Simulation summary

Ta₃FeAl₂C (#227) by DFT (r2SCAN) -> electrons per atom (filled shells, C 2p) 3.3, band centre from the Fermi level (filled shells, C 2p) -4.71 eV
CaLaGa3OS6 (P21) by DFT (r2SCAN) -> electrons per atom (filled shells, Ga 4p) 1.4, band centre from the valence band top (filled shells, Ga 4p) -4.67 eV, electrons per atom (filled shells, O 2p) 4.9, band centre from the valence band top (filled shells, O 2p) -3.22 eV, electrons per atom (filled shells, S 3p) 4.7, band centre from the valence band top (filled shells, S 3p) -1.72 eV
TlZrS2F (P21/m) by DFT (r2SCAN) -> electrons per atom (filled shells, S 3p) 4.7, band centre from the valence band top (filled shells, S 3p) -2.16 eV, electrons per atom (filled shells, F 2p) 5.5, band centre from the valence band top (filled shells, F 2p) -5.04 eV
C16H22La2O14P4 (P-1) by r²SCAN+rVV10 -> electrons per atom (filled shells, La 5d) 1.1, band centre from the valence band top (filled shells, La 5d) -3.91 eV, electrons per atom (filled shells, La 4f) 0.2, band centre from the valence band top (filled shells, La 4f) -2.88 eV, electrons per atom (filled shells, H 1s) 0.6, band centre from the valence band top (filled shells, H 1s) -5.75 eV
Ba8P3NCl4 (R-3m) by r²SCAN+rVV10 -> electrons per atom (filled shells, Cl 3p) 5.7, band centre from the valence band top (filled shells, Cl 3p) -4.75 eV
IrAsTe (P21/c) by DFT (r2SCAN) -> electrons per atom (filled shells, Ir 5d) 8.0, band centre from the valence band top (filled shells, Ir 5d) -3.35 eV, electrons per atom (filled shells, As 4s) 1.7, band centre from the valence band top (filled shells, As 4s) -11.62 eV, electrons per atom (filled shells, As 4p) 3.4, band centre from the valence band top (filled shells, As 4p) -4.11 eV
C₁₆H₁₀AgF₆N₄O₂Sb (#2) by r²SCAN+rVV10 -> electrons per atom (filled shells, Ag 4d) 9.8, band centre from the valence band top (filled shells, Ag 4d) -1.05 eV, electrons per atom (filled shells, Sb 5s) 0.6, band centre from the valence band top (filled shells, Sb 5s) -9.66 eV, electrons per atom (filled shells, Sb 5p) 0.8, band centre from the valence band top (filled shells, Sb 5p) -6.53 eV
MnCoRhSb (F-43m) by DFT (r2SCAN) -> electrons per atom (filled shells, Sb 5s) 1.5, band centre from the Fermi level (filled shells, Sb 5s) -11.34 eV, electrons per atom (filled shells, Sb 5p) 3.6, band centre from the Fermi level (filled shells, Sb 5p) -5.24 eV
Ba₄Fe₂S₄I₅ (#87) by r²SCAN+rVV10 -> electrons per atom (filled shells, I 5p) 5.7, band centre from the valence band top (filled shells, I 5p) -2.01 eV
Gd₂BiAuO₆ (#2) by DFT (r2SCAN) -> electrons per atom (filled shells, Gd 5d) 1.2, band centre from the valence band top (filled shells, Gd 5d) -3.60 eV, electrons per atom (filled shells, Gd 4f) 7.1, band centre from the valence band top (filled shells, Gd 4f) -3.41 eV, electrons per atom (filled shells, Bi 6s) 1.8, band centre from the valence band top (filled shells, Bi 6s) -8.35 eV
Zr₂MnIr₄Si₃ (#115) by DFT (r2SCAN) -> electrons per atom (filled shells, Zr 4d) 2.9, band centre from the Fermi level (filled shells, Zr 4d) -2.45 eV, electrons per atom (filled shells, Mn 3d) 5.7, band centre from the Fermi level (filled shells, Mn 3d) -2.67 eV, electrons per atom (filled shells, Ir 5d) 8.1, band centre from the Fermi level (filled shells, Ir 5d) -3.65 eV
EuCu₂Sn₂ (#12) by DFT (r2SCAN) -> electrons per atom (filled shells, Sn 5s) 1.4, band centre from the Fermi level (filled shells, Sn 5s) -7.45 eV, electrons per atom (filled shells, Sn 5p) 3.0, band centre from the Fermi level (filled shells, Sn 5p) -2.72 eV